1. Ca2Zn3 (space group P4/mbm): SevenNet-0 (machine-learned potential) (remark: doubtful: it relaxed to a cell whose proportions differ from the given one's by over 8%) unit cell volume (Z = 2) 235.9 Å³, volume per atom 23.59 Å³
2. Mg2HfTi3O10 (space group Cm): r²SCAN unit cell volume 377.8 Å³, number of formula units Z 2
3. Au2HgSiSe4 (space group I-42m): LDA unit cell volume 390.3 Å³, number of atoms in the cell 16
4. yttrium scandium germanide (Y3ScGe8) (space group C222): GGA-PBEsol unit cell volume (24 atoms) 496.5 Å³, volume per atom 20.69 Å³